Calculated properties

LaBN2 [Cmc21] by r2SCAN meta-GGA → unit-cell volume 215.2 Å³, number of formula units Z 4, volume per atom 13.45 Å³
K2ZnSe2 [Ibam] by HSE06 hybrid DFT → unit-cell volume 598.1 Å³, number of atoms in the cell 20
NiCu2Zn [P4/mmm] by OFR2 → unit-cell volume (4 atoms) 45.40 Å³
ZrSn2O6 [Pnnm] by r2SCAN meta-GGA → unit-cell volume (18 atoms) 222.7 Å³
RbSr2F6 [Fmmm] by r2SCAN meta-GGA → unit-cell volume (36 atoms) 644.8 Å³
PtNiSi [I-4m2] by PET-OMat-S (machine-learned potential) → unit-cell volume (Z = 2) 84.86 Å³
Zr3HfZn4 [P4/mmm] by r2SCAN+SOC → unit-cell volume 145.2 Å³, number of atoms in the cell 8, volume per atom 18.15 Å³
TiSi [F-43m] by DFT (PBEsol) → unit-cell volume (Z = 4) 187.2 Å³, volume per atom 23.40 Å³
Hf2SnS5Se [Cm] by rVV10 → unit-cell volume (18 atoms) 429.8 Å³, volume per atom 23.88 Å³
CuGaO2 [R3m] by rev-vdW-DF2 → unit-cell volume (hexagonal axes) 283.1 Å³, number of atoms in the cell 24, volume per atom 11.79 Å³
Sr13Rh2 [P-1] by r2SCAN meta-GGA → unit-cell volume 731.2 Å³, number of atoms in the cell 15
In3Ga5Se5S3 [P3m1] by rev-vdW-DF2 → unit-cell volume (16 atoms) 407.7 Å³
chalcopyrite ZnSnSb2 by PET-OMat-S (machine-learned potential) → unit-cell volume 525.1 Å³, number of atoms in the cell 16
PtNiGe2 [P21/m] by SevenNet-l3i5 (machine-learned potential) → unit-cell volume 122.1 Å³, number of atoms in the cell 8, volume per atom 15.26 Å³
Ni3ZnAl2 [P4/mmm] by HSE06 hybrid DFT → unit-cell volume (Z = 1) 70.71 Å³
VAuZn2 [P4/mmm] by PET-OMat-S (machine-learned potential) → unit-cell volume (Z = 1) 60.40 Å³, volume per atom 15.10 Å³